Within r2SCAN, tetragonal LaMn$_4$Th$_3$N$_8$ (space group P4/mmm) is found to have a M$_{tot}$ per f.u. of 0.00 μB.
Within r2SCAN, cubic Zr$_6$Pt$_{16}$Si$_7$ (space group Fm$\bar{3}$m) is found to have a M$_{tot}$ per f.u. of 0.00 μB.